Computed values

crystal	space group	theory	remark	ΔH$_{mix}$ relative to BaSrCd$_{2}$ (R3m) and CaSrCd$_{2}$ (R3m) [meV/atom]
BaCa$_{3}$Sr$_{4}$Cd$_{8}$	R3m, #160	hybrid DFT (HSE06)	doubtful: the cell and its end members may not have kept one structure	-2.050